When the Fe 2p core level of FeNiP (space group P-62m) (reference: LaFePO, in space group 129) is calculated with r2SCAN, the core-electron binding energy (CEBE) measured from the Fermi level is 707.14 eV, the core-level shift (CLS) is 0.34 eV, the core-level shift in the initial-state approximation is 0.72 eV and the screening contribution to the core-level shift is -0.38 eV.
We ran r2SCAN on the Ir 4f core level of La3Ir3O11 (space group Pn-3) (reference: iridium, in space group 225) and found that its core-electron binding energy (CEBE) measured from the Fermi level is 61.08 eV, its core-level shift (CLS) is 0.28 eV, its core-level shift in the initial-state approximation is 0.40 eV and its screening contribution to the core-level shift is -0.12 eV.
When the Ga 2p level in Y₅Co₅Ga (space group Cmcm, No. 63) (reference: gallium, in space group 64) is calculated with r2SCAN, the core-electron binding energy (CEBE) measured from the Fermi level is 1115.67 eV, the core-level shift (CLS) is -0.73 eV, the core-level shift in the initial-state approximation is -0.63 eV and the screening contribution to the core-level shift is -0.10 eV.
When the O 1s core level of Gd2BiO2 (space group I4/mmm) is calculated with HSE06, the core-electron binding energy (CEBE) measured from the Fermi level is 529.35 eV.
When the Al 2p level in Fe₃Al₂Si₄ (space group Cmcm, No. 63) (reference: aluminium, in space group 225) is calculated with r2SCAN, the core-electron binding energy (CEBE) measured from the Fermi level is 72.69 eV, the core-level shift (CLS) is -0.01 eV, the core-level shift in the initial-state approximation is -0.44 eV and the screening contribution to the core-level shift is 0.43 eV.
We ran HSE06 on the Co 2p3/2 core level of Co2AlSi2 (space group P-3m1) and found that its core-electron binding energy (CEBE) measured from the Fermi level is 776.14 eV.
When the Hf 4f level in HfTi₇N₈ (space group Fm-3m, No. 225) (reference: hafnium, in space group 194) is calculated with r2SCAN, the core-electron binding energy (CEBE) measured from the Fermi level is 14.66 eV, the core-level shift (CLS) is 0.46 eV, the core-level shift in the initial-state approximation is 0.03 eV and the screening contribution to the core-level shift is 0.44 eV.
When the O 1s core level of SrRuO3 (space group I4/mcm) (reference: IrO2, in space group 136) is calculated with r2SCAN, the core-electron binding energy (CEBE) measured from the Fermi level is 529.31 eV, the core-level shift (CLS) is -0.69 eV, the core-level shift in the initial-state approximation is -0.99 eV and the screening contribution to the core-level shift is 0.30 eV.
We ran r2SCAN on the Pt 4f level in NbPt₃ (space group P2₁/m, No. 11) (reference: platinum, in space group 225) and found that its core-electron binding energy (CEBE) measured from the Fermi level is 71.79 eV, its core-level shift (CLS) is 0.72 eV, its core-level shift in the initial-state approximation is 0.27 eV and its screening contribution to the core-level shift is 0.45 eV.
We ran r2SCAN on the N 1s level in Ta₅N₆ (space group P6₃/mcm, No. 193) (reference: TiN, in space group 225) and found that its core-electron binding energy (CEBE) measured from the Fermi level is 397.76 eV, its core-level shift (CLS) is 0.59 eV, its core-level shift in the initial-state approximation is 0.51 eV and its screening contribution to the core-level shift is 0.08 eV.
We ran r2SCAN on the Te 3d level in 1T-ZrTe₂ (space group P-3m1, No. 164) (reference: NiTe2, in space group 164) and found that its core-electron binding energy (CEBE) measured from the Fermi level is 572.10 eV, its core-level shift (CLS) is -0.52 eV, its core-level shift in the initial-state approximation is -1.10 eV and its screening contribution to the core-level shift is 0.58 eV.
When the C 1s level in Ta₄AlC₂ (space group Cmcm, No. 63) is calculated with HSE06, the core-electron binding energy (CEBE) measured from the Fermi level is 282.71 eV.
We ran r2SCAN on the Y 3d level in Y₇Au₂Te₂ (space group Imm2, No. 44) (reference: yttrium, in space group 194) and found that its core-electron binding energy (CEBE) measured from the Fermi level is 156.26 eV, its core-level shift (CLS) is 0.46 eV, its core-level shift in the initial-state approximation is 0.47 eV and its screening contribution to the core-level shift is -0.01 eV.